Simulation summary

Q: What does HSE06 give for AlLu₃O₆ (space group Cmc2₁, orthorhombic)?
A: The conventional cell volume is 496.4 Å³ and the number of formula units Z is 4.

Q: What does PBE+U give for SnHfO₄ (space group P2/c, monoclinic)?
A: The conventional cell volume (Z = 2) is 175.0 Å³.

Task: estimate the r2SCAN result for vacancy-ordered double perovskite HfCs₂Cl₆.
Answer: conventional cell volume 1155 Å³ and number of atoms in the cell 36

Task: estimate the PBEsol result for GeSi₃O₈ (space group C2, monoclinic).
Answer: conventional cell volume 354.6 Å³ and number of formula units Z 2

Task: estimate the HISS result for Ni4AgPdSn8 (space group C2/m).
Answer: conventional cell volume 533.2 Å³, number of atoms in the cell 28 and volume per atom 19.04 Å³

Task: estimate the PBE result for LaLiCs₂Cl₆ (space group I4/mmm, tetragonal).
Answer: conventional cell volume 637.0 Å³, number of formula units Z 2 and volume per atom 31.85 Å³

Task: estimate the PET-MAD-S 1.6 (machine-learned potential) result for PbRbI₃ (space group Cmcm, orthorhombic).
Answer: conventional cell volume (20 atoms) 887.9 Å³

Q: What does r2SCAN give for GaAlP2 (space group C2/m)?
A: The conventional cell volume is 331.6 Å³, the number of formula units Z is 4 and the volume per atom is 20.73 Å³.

Task: estimate the PET-MAD-S 1.6 (machine-learned potential) result for Sn₂Cu₂ZrY (space group P6̄m2, hexagonal).
Answer: conventional cell volume 122.5 Å³ and number of formula units Z 1

Q: What does PET-OMAD-S (machine-learned potential) give for TaSiC₂ (space group P3m1, trigonal)?
A: The conventional cell volume (12 atoms) is 146.1 Å³.

Task: estimate the r2SCAN result for LaCaSr (space group P4/nmm, tetragonal).
Answer: conventional cell volume (Z = 2) 274.6 Å³

Q: What does PBEsol give for ZnGaAl (space group P3m1)?
A: The conventional cell volume is 47.70 Å³ and the number of atoms in the cell is 3.

Task: estimate the SevenNet-0 (machine-learned potential) result for cubic HgCsCl₃.
Answer: conventional cell volume 158.4 Å³ and number of formula units Z 1

Task: estimate the PBEsol result for PdF3 (space group R-3c).
Answer: conventional cell volume (hexagonal axes, Z = 6) 320.1 Å³ and volume per atom 13.34 Å³

Task: estimate the rVV10 result for CdPtSn (space group F-43m).
Answer: conventional cell volume (Z = 4) 278.1 Å³

Q: What does r2SCAN give for Ga₆Fe₆Mn (space group Immm, orthorhombic)?
A: The conventional cell volume (Z = 2) is 356.3 Å³ and the volume per atom is 13.70 Å³.

Task: estimate the PET-MAD-S 1.6 (machine-learned potential) result for Ge3As4 (space group P63/m).
Answer: conventional cell volume (Z = 2) 378.8 Å³

Q: What does r2SCAN give for RhOs₃SrB₄ (space group P2, monoclinic)?
A: The conventional cell volume is 231.5 Å³ and the number of formula units Z is 2.

Task: estimate the SevenNet-0 (machine-learned potential) result for HgZn₄O₅ (space group I4/m, tetragonal).
Answer: conventional cell volume 225.9 Å³ and number of formula units Z 2

Task: estimate the r2SCAN+rVV10 result for MgAuInSe2 (space group P21/m).
Answer: conventional cell volume (Z = 16) 1852 Å³

Task: estimate the r2SCAN+D3(BJ) result for Mg₅S₂Se₂Te (space group R3m, rhombohedral).
Answer: conventional cell volume (hexagonal axes) 770.9 Å³ and number of formula units Z 3

Q: What does r2SCAN+rVV10 give for BeAlAsTe (space group Pmn21)?
A: The conventional cell volume (8 atoms) is 180.9 Å³ and the volume per atom is 22.61 Å³.

Task: estimate the PBEsol result for Sr2Ca2Sb2S (space group I4/mmm).
Answer: conventional cell volume 447.6 Å³ and number of formula units Z 2

Task: estimate the r2SCAN+U result for V₂O₃F₄ (space group P1, triclinic).
Answer: conventional cell volume 270.5 Å³ and number of atoms in the cell 18